Calculations on neutral Vac_W (site 2 of 2) in intermetallic TaW4Ir5 in P4/mmm, no. 123 (40-site supercell) with r2SCAN+SOC yield an electronic density of states near the Fermi level (within about 0.4 eV) of 0.582 states/eV per atom.
Calculations on Mg vacancy in MgHg2Se3 in Imm2 (in the growth that favours it most) with r2SCAN+rVV10 with HSE06 band edges (remark: further charges may be stable) yield an E_f(q = +4, EF = E_VBM) of 0.35 eV, an E_f(q = +3, EF = E_VBM) of 0.82 eV, an E_f(q = +2, EF = E_VBM) of 0.63 eV, an E_f(q = +1, EF = E_VBM) of 1.53 eV, an E_f(q = 0, EF = E_VBM) of 1.52 eV and an E_f(q = -2, EF = E_VBM) of 2.50 eV.
Calculations on ScNi2Ga on InAlP2(001) with r2SCAN yield a specific interfacial energy of -0.25 J/m2.
Calculations on the titanium ruthenium oxide Ti3RuO8 in Immm, no. 71 with r2SCAN yield a ρλ along the worst axis of 967 ×10⁻¹⁶ Ω m².
Calculations on FeCu3C6N6 in P-31m, no. 162 with r2SCAN yield a formation enthalpy of 0.29 eV atom⁻¹.
With r2SCAN+rVV10, we obtain for I4/mcm CoSn2(100) on P-4m2 AlGaAs2(100) [zincblende (110)] (remark: this method failed a lab check: work of separation) a work of separation of 0.786 J/m2.
Calculations on the calcium iron nitride Ca2FeN2 in C2/m, no. 12 with r2SCAN yield a DOS effective mass md* of the conduction band of 2.7 mₑ, a Nc at 300 K of 1.1e+20 cm⁻³, an energy of the next same-spin conduction band above the lowest conduction band of 0.00 eV, an effective mass of holes of 2.3 mₑ, a m*_DOS,h of 3.1 mₑ and a Nv at 300 K of 1.3e+20 cm⁻³.
With r2SCAN+U, we obtain for Li2NiP4O12 in Cc, no. 9 a nearest-neighbour bond length d(P–O) of 1.47 Å, a nearest-neighbour bond length d(Li–O) of 1.92 Å and a nearest-neighbour bond length d(Ni–O) of 2.02 Å.
Calculations on intermetallic FePd3Zn2 in P4/mmm, no. 123 with r2SCAN yield a crystal density of 10.1 g/cm^3.
With HSE06+D3(BJ), we obtain for ordered WSe0.5Te1.5 in Pm, no. 6 (biaxially strained by +0.75% in the (001) plane) a calculated energy gap of 0.00 eV.
Calculations on AlIn2B3P3Sb3 in P31m, no. 157 with PET-OMAD-S (machine-learned potential) yield an aggregate compressional wave velocity VP of 5.271 km/s, a polycrystalline shear wave velocity of 3.020 km/s and an elastic Debye temperature θD of 364.3 K.
With r2SCAN+rVV10, we obtain for Ru2VO7 in Cc a calculated Eg^dir of 0.25 eV.
With r2SCAN, we obtain for Sc4GaN2S in P-6m2, no. 187 a 3d-projected electron count per Sc site in the occupied bands of 1.6, a DOS-weighted average of E − EF over occupied Sc 3d states of -2.91 eV, a 4s-projected electron count per Ga site in the occupied bands of 1.3, a DOS-weighted average of E − EF over occupied Ga 4s states of -5.67 eV, a 4p-projected electron count per Ga site in the occupied bands of 2.3 and a DOS-weighted average of E − EF over occupied Ga 4p states of -1.77 eV.
Calculations on AgC2O2 in P21/c with r2SCAN with spin–orbit coupling yield an intrinsic carrier concentration at 900 K of 9.1e+15 cm⁻³.
With r2SCAN with spin–orbit coupling, we obtain for the calcium copper chromium sulfide CaCuCrS3 in P21/m, no. 11 a magnetic anisotropy energy density of 0.035 MJ/m³.
Calculations on the sodium dysprosium thulium telluride Na2DyTmTe4 in P2/m, no. 10 with HSE06 (remark: 4f levels left out) yield a calculated Eg^dir of 1.79 eV, a bandgap calculated with spin–orbit coupling (SOC) of 1.48 eV and a calculated smallest same-k valence-to-conduction gap with SOC of 1.48 eV.
Calculations on a (100) slab of intermetallic Pt3In in I4/mmm, no. 139 (6.1 Å thick film) with HSE06 (remark: doubtful: it includes the strain energy of another functional's geometry) yield a surface energy γ of 1.57 J/m2.
With PBEsol, we obtain for CaLaAgCu in F-43m a volume of 23.8 Å3/atom.
Calculations on intermetallic Ti3Rh in Cmcm, no. 63 with r2SCAN yield a K0 of 153 GPa.
With G₀W₀@HSE06 with spin-orbit coupling, we obtain for the sodium lithium indium germanide NaLiInGe in P-3m1, no. 164 (start: HSE06) a class margin from G₀W₀ quasiparticle energies of 0.40 eV, an E_inv (G0W0, negative for inverted bands) of -0.40 eV and a lasting inversion energy from one-shot GW of -0.40 eV.
Calculations on the (001) surface of BiTe2 in C2/m (ending in Te over Bi, from the bulk band edges) with r2SCAN+rVV10 yield a surface ionisation energy of 4.68 eV.
With r2SCAN, we obtain for the yttrium nickel zinc carbide Y2NiZnC in P4/mmm, no. 123 an average imaginary part of the interband relative permittivity (800–2500 nm) of 24.
Calculations on the actinium platinum silicide Ac3Pt4Si2 in C2/m, no. 12 with r2SCAN yield a σ_abs/V for a small spherical nanoparticle in water at λ = 400–700 nm of 23 μm²/μm³ and a σ_abs/V for a small spherical nanoparticle in water at λ = 700–1350 nm of 5.5 μm²/μm³.
With r2SCAN, we obtain for intermetallic SrMg6Zn2 in P4/mmm, no. 123 a reflectance at 450 nm of 83 %, a reflectance at 550 nm of 79 %, a reflectance at 633 nm of 77 % and a reflectance at 650 nm of 76 %.
With PBEsol, we obtain for intermetallic Ni2Pd in Immm, no. 71 an electron-phonon resistivity at 300 K of 2.3 uOhm cm.
Calculations on the lead dysprosium telluride PbDy2Te4 in P2/m, no. 10 with r2SCAN yield a lattice thermal conductivity κa at 300 K from r2SCAN BTE calculations of 1.08 W/(m·K), a lattice thermal conductivity along the b axis at 300 K (BTE, r2SCAN) of 1.36 W/(m·K), a lattice thermal conductivity along the c axis at 300 K (BTE, r2SCAN) of 0.94 W/(m·K), a mean free path above which phonons carry half of the heat at 300 K (Boltzmann transport, r²SCAN) of 18.7 nm, a direction-averaged phonon thermal conductivity of the isotopically pure crystal at 300 K from the Boltzmann transport equation with r2SCAN of 1.10 W/(m·K) and a four-phonon scattering fraction for heat-carrying modes at 300 K from the Boltzmann transport equation with r2SCAN of 11.6 %.
With r2SCAN, we obtain for the titanium iridium nitride Ti6Ir2N in C2/m, no. 12 a reflectance at 450 nm of 43 %, a reflectance at 550 nm of 48 %, a reflectance at 633 nm of 51 % and a reflectance at 650 nm of 51 %.
Calculations on C6H6AlIO2 in P-1, no. 2 with HSE06+D3 yield a calculated direct band gap of 4.210 eV.
Calculations on Pd3B in Pnma with r2SCAN yield an electrical resistivity along the a axis at 300 K of 23 uOhm cm, an electrical resistivity along the b axis at 300 K of 13 uOhm cm and a ρ (I ∥ c) at 300 K of 12 uOhm cm. Experiment gives it a resistivity of 10 μΩ cm (293 K).
With r2SCAN+U shifted to the HSE06 gap, we obtain for V2O3F in Cmcm, no. 63 a n(0) of 2.29, an optical dielectric constant of 5.23, a real part of the complex refractive index at 589 nm of 2.47, a Δn (long-wavelength limit) of 0.110, a double refraction for 589 nm light of 0.140 and a direct absorption onset at α = 1 μm⁻¹ of 2.71 eV.
With r2SCAN, we obtain for the lanthanum iridium antimonide La5Ir2Sb in I4/mcm, no. 140 a magnetic moment per atom of 0.05 Bohr magnetons per atom.
Calculations on the hafnium iron silicide Hf3Fe2Si3 in Cmcm, no. 63 with r2SCAN yield a magnetic moment per atom of 0.00 Bohr magnetons per atom.